First-principles data

HfRb₂CsBr₈ [P2/m, #10] was studied in r2SCAN+rVV10, where its field gradient Vzz (Cs) equals 2.80 ×10²¹ V/m², its field gradient's asymmetry (Cs) equals 0.14, its quadrupole coupling size (Cs) equals 0.232 MHz, its highest NQR line (Cs) equals 0.050 MHz, its field gradient Vzz (Rb) equals -2.70 ×10²¹ V/m² and its field gradient's asymmetry (Rb) equals 0.19. Within r²SCAN, ZrYLa₁₄ [P4/mmm, #123] is found to have a field gradient Vzz (Zr) of -1.77 ×10²¹ V/m², a field gradient's asymmetry (Zr) of 0.00, a quadrupole coupling size (Zr) of 7.55 MHz and a highest NQR line (Zr) of 2.27 MHz. HfU₂Tl₂Se₆ [C2/m, #12] was studied in r2SCAN+rVV10, where its field gradient Vzz (Tl) equals -5.57 ×10²¹ V/m², its field gradient's asymmetry (Tl) equals 0.12, its field gradient Vzz (Hf) equals -3.75 ×10²¹ V/m², its field gradient's asymmetry (Hf) equals 0.29, its quadrupole coupling size (Hf) equals 306 MHz and its highest NQR line (Hf) equals 65.0 MHz. Within r²SCAN, Ni5AlB2 [Immm] is found to have a field gradient Vzz (Al) of -1.27 ×10²¹ V/m², a field gradient's asymmetry (Al) of 0.75, a quadrupole coupling size (Al) of 4.50 MHz, a highest NQR line (Al) of 1.24 MHz, a field gradient Vzz (B) of -0.37 ×10²¹ V/m² and a field gradient's asymmetry (B) of 0.24. La₃AsS₆ [Cmc2₁, #36] was studied in r2SCAN+rVV10, where its field gradient Vzz (As) equals -12.2 ×10²¹ V/m², its field gradient's asymmetry (As) equals 0.33, its quadrupole coupling size (As) equals 91.4 MHz and its highest NQR line (As) equals 46.5 MHz. Within r2SCAN+U, La2NiTiO6 [P21/c] is found to have a field gradient Vzz (La) of -11.0 ×10²¹ V/m², a field gradient's asymmetry (La) of 0.40, a quadrupole coupling size (La) of 55.0 MHz, a highest NQR line (La) of 11.6 MHz, a field gradient Vzz (Ni) of 0.141 ×10²¹ V/m² and a field gradient's asymmetry (Ni) of 0.39. In₃Sc₄Si [Pmm2, #25] was studied in r²SCAN, where its field gradient Vzz (Si) equals -1.36 ×10²¹ V/m² and its field gradient's asymmetry (Si) equals 0.83. Within r2SCAN+U+rVV10, CrAlCl₆ [C2, #5] is found to have a field gradient Vzz (Al) of 0.071 ×10²¹ V/m², a field gradient's asymmetry (Al) of 0.11, a quadrupole coupling size (Al) of 0.253 MHz, a highest NQR line (Al) of 0.076 MHz, a field gradient Vzz (Cr) of 0.25 ×10²¹ V/m² and a field gradient's asymmetry (Cr) of 0.07. Within r²SCAN, Rh₃Mg₃Ge [R3̄m, #166] is found to have a field gradient Vzz (Mg) of 2.50 ×10²¹ V/m², a field gradient's asymmetry (Mg) of 0.42, a quadrupole coupling size (Mg) of 12.0 MHz, a highest NQR line (Mg) of 3.49 MHz, a field gradient Vzz (Rh) of 4.59 ×10²¹ V/m² and a field gradient's asymmetry (Rh) of 0.52. In₄PtNi [P4/mmm, #123] was studied in r²SCAN, where its field gradient Vzz (In) equals 0.84 ×10²¹ V/m², its field gradient's asymmetry (In) equals 0.62, its quadrupole coupling size (In) equals 15.6 MHz and its highest NQR line (In) equals 2.52 MHz. Al₂ZnAg [R3m, #160] was studied in r²SCAN, where its field gradient Vzz (Ag) equals 1.10 ×10²¹ V/m², its field gradient's asymmetry (Ag) equals 0.00, its field gradient Vzz (Zn) equals -3.03 ×10²¹ V/m², its field gradient's asymmetry (Zn) equals 0.00, its quadrupole coupling size (Zn) equals 8.95 MHz and its highest NQR line (Zn) equals 2.68 MHz. Within r²SCAN, Bi₂AuPd₂ [Immm, #71] is found to have a field gradient Vzz (Pd) of -4.83 ×10²¹ V/m², a field gradient's asymmetry (Pd) of 0.69, a quadrupole coupling size (Pd) of 77.2 MHz, a highest NQR line (Pd) of 21.5 MHz and a field gradient Vzz (Bi) of 6.23 ×10²¹ V/m².